Calculated properties

Crystal, Space group, Method, Result
TiRuAs, P-62m, PET-OMat-S (machine-learned potential), cell volume V (Z = 3) 136.4 Å³
rock-salt FNa, -, DFT (PBEsol), unit cell volume 100.3 Å³; number of formula units Z 4